Simulation summary

Task: estimate the r2SCAN result for Rb2SnBrI3 (I4mm).
Answer: atomic volume 49.5 Å^3/atom